Calculated properties

Crystal, Symmetry, Functional, Result
ScIn3Si4O14, R-3m, rSCAN, volume of the conventional unit cell (hexagonal axes) 622.5 Å³; number of atoms in the cell 66
TaPt6Sn, No. 123, optB88-vdW, cell volume V 132.2 Å³; number of atoms in the cell 8; volume per atom 16.52 Å³
CaPbTi2O6, No. 25, MACE-MPA-0 (machine-learned potential), cell volume V (Z = 1) 138.0 Å³; volume per atom 13.80 Å³
Mg2GeSi, Amm2, PET-OMat-S (machine-learned potential), conventional cell volume 157.2 Å³; number of formula units Z 2; volume per atom 19.65 Å³
In3AlAs2Sb2, No. 156, PET-OMat-S (machine-learned potential), cell volume V 251.0 Å³; number of formula units Z 1
CsCuZnTiS4, No. 3, HSEsol, volume of the conventional unit cell 215.9 Å³; number of formula units Z 1
AgIn4AlSe8, No. 111, DFT (LDA), conventional cell volume 370.9 Å³; number of formula units Z 1
TiGe7O16, No. 81, DFT-HSE06, unit cell volume (Z = 1) 415.4 Å³
Bi-V, -, DFT-r2SCAN, conventional cell volume (2 atoms) 62.51 Å³; volume per atom 31.25 Å³
L12 YPd3, No. 221, SCAN, unit cell volume 68.06 Å³; number of formula units Z 1; volume per atom 17.01 Å³
Sn7SiC4Ge4, No. 8, DFT-PBEsol, unit cell volume 657.5 Å³; number of formula units Z 2
La2ScRh4Sn3, P-4m2, DFT-r2SCAN, cell volume 217.5 Å³; number of atoms in the cell 10; volume per atom 21.75 Å³
CrO(SeO3), No. 11, DFT-r2SCAN, unit cell volume 158.5 Å³; number of formula units Z 2; volume per atom 13.21 Å³
Cs2CuNiF6, P4/mmm, PBE+U, volume of the unit cell (10 atoms) 153.7 Å³; volume per atom 15.37 Å³
Ir7Ga, No. 225, GFN1-xTB (tight binding), volume of the unit cell (32 atoms) 464.1 Å³
Tm3Ni13B2, No. 191, DFT-r2SCAN, unit cell volume (Z = 1) 220.5 Å³